When Hf2ZrRh4Si4 (Immm) is calculated with r2SCAN, the bulk modulus B is 204 GPa.
When Sr2CaS3 (P-3m1) is calculated with r²SCAN+rVV10, the bulk modulus B is 57 GPa.
We ran r2SCAN on AgTlSiSe4 (No. 82) and found that its bulk modulus B is 31 GPa.
When RhSnTe (No. 14) is calculated with r2SCAN, the bulk modulus B is 102 GPa.